NiIr₈ [I4/mmm, no. 139] was studied in r2SCAN, where its states at the Fermi level equals 1.06 per eV per atom.

Hf₄NiRh [I422, no. 97] was studied in r2SCAN, where its states at the Fermi level equals 1.32 per eV per atom.

Fe₅Si [P4/mmm, no. 123] was studied in r2SCAN, where its states at the Fermi level equals 0.48 per eV per atom.

Within r2SCAN, ScNiSi₃ [Cmmm, no. 65] is found to have a states at the Fermi level of 0.24 per eV per atom.

Sr2Zn3InSn4 [P-4m2] was studied in r2SCAN, where its states at the Fermi level equals 0.16 per eV per atom.

Within r2SCAN, FeRh₄CuIn₂ [P4/mmm, no. 123] is found to have a states at the Fermi level of 0.31 per eV per atom.

Hf₂Ta₄Al₃C₃ [C2/c, no. 15] was studied in r2SCAN, where its states at the Fermi level equals 0.30 per eV per atom.

TiCrAs [P6̄2m, no. 189] was studied in r2SCAN, where its states at the Fermi level equals 0.68 per eV per atom.

CaNiPd [Imma, no. 74] was studied in r2SCAN, where its states at the Fermi level equals 0.65 per eV per atom.

HfCo6Ga5 [Cmmm] was studied in r2SCAN, where its states at the Fermi level equals 0.28 per eV per atom.

CaLa₂AlN [P4/mmm, no. 123] was studied in r²SCAN+rVV10, where its states at the Fermi level equals 0.34 per eV per atom.

Within r2SCAN, Ba₂RhAuGe [P4/nmm, no. 129] is found to have a states at the Fermi level of 0.73 per eV per atom.

Within r2SCAN, Ag₃Zn₁₃ [Amm2, no. 38] is found to have a states at the Fermi level of 0.30 per eV per atom.

Within r2SCAN, Pd₄Ag₃Bi [I4/mmm, no. 139] is found to have a states at the Fermi level of 0.32 per eV per atom.

Within r2SCAN, Sc₃Pd₂Ge₄ [C2/m, no. 12] is found to have a states at the Fermi level of 0.33 per eV per atom.

V2CrIr5 [Pbam] was studied in r2SCAN, where its states at the Fermi level equals 0.43 per eV per atom.